Simulation summary

Crystal  Space group  System  Functional  Frequency at which the normalised accumulated lattice thermal conductivity reaches 50% [cm⁻¹]  Frequency at which the normalised accumulated lattice thermal conductivity reaches 90% [cm⁻¹]
SnBi2CaO8  Cmmm  600 K  r²SCAN  62  167
Nb2Mg3O8  Cmce  300 K  r²SCAN  75  193
Ba2WN3  P-1  at 600 K  r²SCAN  44  130
CuCo4GaSe8  F-43m  at 600 K  r²SCAN  52  120